DFT results

| Formula | Space group | System | Method | Remark | Result |
|---|---|---|---|---|---|
| orthorhombic ordered Sr₀.₂₅Ca₀.₇₅S | #65 | at 300 K | r²SCAN | - | a-axis phonon thermal conductivity κph 10 W/mK; κL along b 8.9 W/mK; lattice thermal conductivity along [001] 12 W/mK |
| Ti2AlN | P63/mmc | at 600 K | r²SCAN | metallic, and in good metals electrons carry most of the heat; by r2SCAN, their part is 41 W/(m K) at 300 K; the lattice part leaves out scattering by electrons, so may be too high | lattice thermal conductivity (kL) 17 W/mK; κ_lat without phonon-isotope scattering 17 W/mK; κ_lat (grain size 100 nm) 13 W/mK; lattice contribution to the thermal diffusivity 5.7 mm²/s; volumetric specific heat at constant volume 2.97 MJ/(m³ K); heat-capacity-weighted mean anharmonic linewidth relative to frequency (%) 0.97 |